First-principles data

Crystal & Symmetry & Case & Theory & Remark & Result \\
\hline
yttrium bismuth oxide (Y6BiO12) & No. 148 & -1.6% uniaxial strain parallel to [0001] & HISS & - & calculated band gap E_g 0.0 eV \\
GaN–amorphous Nb0.6Sc0.4O2.1 interface & - & - & r2SCAN with hybrid band edges & a learned potential made the glass; this method failed a lab check: barrier for electrons & CBO (insulator relative to the semiconductor) 1.101 eV \\
V-Fe-Ni compound V12Fe3Ni & No. 47 & - & r²SCAN & - & incompressibility 177 GPa \\
niobium titanium phosphate & No. 161 & n-type conduction & HSE06 + spin-orbit coupling & The electrons are so heavy that they may hop rather than move in bands, which the calculation assumes & S at carrier concentration 1e+18 cm⁻³ and T = 600 K -798 μV K⁻¹; S at carrier concentration 1e+19 cm⁻³ and T = 600 K -600 μV K⁻¹; S at carrier concentration 1e+20 cm⁻³ and T = 600 K -402 μV K⁻¹; S at carrier concentration 1e+21 cm⁻³ and T = 600 K -205 μV K⁻¹ \\